r²SCAN with spin–orbit coupling run on Ru3Nb2Si2 [R3m] (remark: The undoped crystal's own electrons and holes change the coefficient by 10 μV/K or more up to 10¹⁸ per cm³ at 300 K, up to 10²⁰ at 600 K and up to 10²⁰ at 900 K, and the second set's often at heavier doping and lower temperature too. Those values, of which some even have their sign reversed, hang on the gap, and on giving electrons and holes the same relaxation time. HSE06 gives these bands a gap of 0.65 eV) finished: undoped Seebeck coefficient (a, 300 K) = -65 μV/K, undoped Seebeck coefficient (a, 600 K) = -43 μV/K, undoped Seebeck coefficient (a, 900 K) = -41 μV/K, undoped Seebeck coefficient (c, 300 K) = -452 μV/K, undoped Seebeck coefficient (c, 600 K) = -246 μV/K, undoped Seebeck coefficient (c, 900 K) = -174 μV/K
r²SCAN with spin–orbit coupling run on YCu2ScO2Se2 [P4mm] (remark: The undoped crystal's own electrons and holes change the coefficient by 10 μV/K or more up to 10¹⁸ per cm³ at 900 K, and the second set's often at heavier doping and lower temperature too. Those values hang on the gap, and on giving electrons and holes the same relaxation time. r2SCAN usually makes a gap too narrow. HSE06 gives these bands a gap of 2.10 eV) finished: undoped Seebeck coefficient (900 K) = 26 μV/K
r²SCAN with spin–orbit coupling run on Sn2AgAs3 [Cc] (remark: The undoped crystal's own electrons and holes change the coefficient by 10 μV/K or more up to 10¹⁹ per cm³ at 300 K, up to 10²⁰ at 600 K and up to 10²⁰ at 900 K, and the second set's often at heavier doping and lower temperature too. Those values, of which some even have their sign reversed, hang on the overlap, and on giving electrons and holes the same relaxation time. r2SCAN can close a real gap. HSE06 gives these bands a gap of 0.04 eV) finished: undoped Seebeck coefficient (best conducting, 300 K) = 58 μV/K, undoped Seebeck coefficient (best conducting, 600 K) = 16 μV/K, undoped Seebeck coefficient (best conducting, 900 K) = -12 μV/K, undoped Seebeck coefficient (second, 300 K) = -70 μV/K, undoped Seebeck coefficient (second, 600 K) = -102 μV/K, undoped Seebeck coefficient (second, 900 K) = -107 μV/K
r²SCAN with spin–orbit coupling run on SnPbTe2 [R3m] (remark: The undoped crystal's own electrons and holes change the coefficient by 10 μV/K or more up to 10¹⁹ per cm³ at 300 K, up to 10²⁰ at 600 K and up to 10²⁰ at 900 K, and the second set's often at heavier doping and lower temperature too. Those values, of which some even have their sign reversed, hang on the gap, and on giving electrons and holes the same relaxation time. r2SCAN usually makes a gap too narrow. HSE06 gives these bands a gap of 0.16 eV) finished: undoped Seebeck coefficient (a, 300 K) = 39 μV/K, undoped Seebeck coefficient (a, 600 K) = 13 μV/K, undoped Seebeck coefficient (c, 300 K) = -139 μV/K, undoped Seebeck coefficient (c, 600 K) = -120 μV/K, undoped Seebeck coefficient (c, 900 K) = -105 μV/K
r²SCAN with spin–orbit coupling run on Ca2Sb2O2Se3 [C2/m] (remark: The undoped crystal's own electrons and holes change the coefficient by 10 μV/K or more up to 10¹⁸ per cm³ at 600 K and up to 10¹⁹ at 900 K, and the second set's often at heavier doping and lower temperature too. Those values hang on the gap, and on giving electrons and holes the same relaxation time. r2SCAN usually makes a gap too narrow. HSE06 gives these bands a gap of 0.63 eV) finished: undoped Seebeck coefficient (third, 300 K) = 136 μV/K, undoped Seebeck coefficient (third, 600 K) = 81 μV/K, undoped Seebeck coefficient (third, 900 K) = 82 μV/K
r²SCAN with spin–orbit coupling run on In2Ba3O5Se [P4/mmm] (remark: The undoped crystal's own electrons and holes change the coefficient by 10 μV/K or more up to 10¹⁹ per cm³ at 900 K, and the second set's often at heavier doping and lower temperature too. Those values hang on the gap, and on giving electrons and holes the same relaxation time. r2SCAN usually makes a gap too narrow. HSE06 gives these bands a gap of 1.31 eV) finished: undoped Seebeck coefficient (a, 600 K) = -410 μV/K, undoped Seebeck coefficient (a, 900 K) = -292 μV/K, undoped Seebeck coefficient (c, 600 K) = -746 μV/K, undoped Seebeck coefficient (c, 900 K) = -525 μV/K
HSE06 with spin–orbit coupling run on CuBiLa2S5 [Pnma] finished: undoped Seebeck coefficient (900 K) = -108 μV/K